DFT results

formula, space group, functional, result
Hf3MoC4, R-3m, PET-MAD-S 1.6 (machine-learned potential), "unit-cell volume (hexagonal axes, Z = 3) 283.6 Å³; volume per atom 11.81 Å³"
Lu3CuS3Te2, "P-62m, hexagonal", MACE-MPA-0 (machine-learned potential), cell volume V (9 atoms) 325.7 Å³
SrPd2In, "P63/mmc, hexagonal", r²SCAN, unit cell volume 189.9 Å³; number of atoms in the cell 8; volume per atom 23.74 Å³
ZrNi2, Fd-3m, MACE-MPA-0 (machine-learned potential), unit cell volume 335.7 Å³; number of atoms in the cell 24
CeNiAl4, "Cmcm, orthorhombic", r²SCAN, cell volume (Z = 4) 424.1 Å³
Fe6SnBi, "P-6m2, hexagonal", PET-OMat-S (machine-learned potential), cell volume 117.7 Å³; number of atoms in the cell 8
PbCaFeBiO6, "F-43m, cubic", PBEsol, unit cell volume (40 atoms) 528.1 Å³
ordered FeSbSe0.75S0.25, "P1, triclinic", r²SCAN, unit-cell volume (12 atoms) 211.0 Å³
ordered AgSe0.5S0.5, "Cm, monoclinic", PBEsol, conventional cell volume 157.6 Å³; number of atoms in the cell 8
ScTaN2O, "Pmc21, orthorhombic", PET-OMat-S (machine-learned potential), volume of the conventional unit cell (10 atoms) 123.4 Å³
SrZn2GaSn, "I4mm, tetragonal", r²SCAN, unit cell volume (Z = 2) 221.6 Å³
CsNaO, "P4/nmm, tetragonal", HSE06, unit-cell volume (6 atoms) 134.3 Å³
NiGa, P213, r²SCAN, unit cell volume (8 atoms) 97.84 Å³
NaPuCO5, "P63/mmc, hexagonal", PET-OMat-S (machine-learned potential), cell volume V 218.3 Å³; number of atoms in the cell 16
half-Heusler LuPtBi, -, SevenNet-l3i5 (machine-learned potential), unit cell volume 297.3 Å³; number of atoms in the cell 12
Ga4Al3Sb4As3, R3m, LDA, unit cell volume (hexagonal axes) 1070 Å³; number of formula units Z 3; volume per atom 25.49 Å³
Al3InAsSb3, "R3m, rhombohedral", r²SCAN, unit-cell volume (hexagonal axes) 696.4 Å³; number of formula units Z 3
Al2TeO6, "P-421m, tetragonal", PBE, unit cell volume 186.0 Å³; number of formula units Z 2
Mn3SiO5, "C2/m, monoclinic", PBE+U, cell volume V 430.6 Å³; number of formula units Z 4; volume per atom 11.96 Å³
CaPd2H2, "P6/mmm, hexagonal", r²SCAN, volume of the unit cell (5 atoms) 65.90 Å³
PtCu, "Pmma, orthorhombic", PBEsol, unit cell volume 52.97 Å³; number of atoms in the cell 4; volume per atom 13.24 Å³
rocksalt magnesium selenide, -, r²SCAN, conventional cell volume 164.0 Å³; number of formula units Z 4; volume per atom 20.50 Å³
TaAl, P4/mmm, PET-OMat-S (machine-learned potential), volume of the conventional unit cell 33.61 Å³; number of atoms in the cell 2; volume per atom 16.80 Å³
Pd2CdZn, "P4/mmm, tetragonal", PBEsol, conventional cell volume 60.28 Å³; number of formula units Z 1